Calculated properties

When L12 CuPt$_3$ [Pm-3m] is calculated with PET-OMAD-S (machine-learned potential), the mean coefficient of linear thermal expansion at T = 300 K is 9.193 ppm/K, the Grüneisen parameter at 300 K is 2.310, the C$_p$ at 300 K is 97.88 J/(mol K) and the entropy at 298.15 K is 151.08 J/(mol K). When NbIr$_3$ [Pm-3m] is calculated with DFT (PBEsol), the mean coefficient of linear thermal expansion at T = 300 K is 5.926 ppm/K, the Grüneisen parameter at 300 K is 2.282, the C$_p$ at 300 K is 97.00 J/(mol K) and the entropy at 298.15 K is 131.48 J/(mol K). When B2 RhAl is calculated with DFT (PBEsol), the mean coefficient of linear thermal expansion at T = 300 K is 8.591 ppm/K, the Grüneisen parameter at 300 K is 1.943, the C$_p$ at 300 K is 45.42 J/(mol K) and the entropy at 298.15 K is 50.10 J/(mol K). We ran DFT (PBEsol) on ordered Ba$_{0.25}$Sr$_{0.75}$ [Fm-3m] and found that its mean coefficient of linear thermal expansion at T = 300 K is 23.75 ppm/K, its Grüneisen parameter at 300 K is 1.043, its C$_p$ at 300 K is 26.25 J/(mol K) and its entropy at 298.15 K is 56.81 J/(mol K).